| Compound | Symmetry | Theory | Conventional cell volume [Å³] | Number of atoms in the cell |
|---|---|---|---|---|
| Ni2B | I4/mcm | r2SCAN | 102.4 | 12 |